Simulation summary

We ran DFT-r2SCAN on SrCaSn3 in Cmcm and found that its n(Sn 5s) per atom summed over filled states is 1.6, its band center ε_5s − EF of occupied Sn states is -7.29 eV, its n(Sn 5p) per atom summed over filled states is 3.2 and its band center ε_5p − EF of occupied Sn states is -2.30 eV.
We ran DFT-r2SCAN on AgBO2 in Cc and found that its n(Ag 4d) per atom summed over filled states is 9.8, its VBM-referenced center of mass of the occupied Ag 4d partial DOS is -3.02 eV, its n(B 2p) per atom summed over filled states is 1.1, its VBM-referenced center of mass of the occupied B 2p partial DOS is -6.75 eV, its n(O 2p) per atom summed over filled states is 5.0 and its VBM-referenced center of mass of the occupied O 2p partial DOS is -4.95 eV.